{"formula": "Cu₇Si", "sg": "Fm3̄m, cubic", "case": "point defect Sᵢ", "xc": "r2SCAN", "relaxation volume Ω_rel of an interstitial sulfur atom [Å^3]": 24.0, "change in total magnetic moment of the cell on adding one S atom [Bohr magnetons]": 0.00}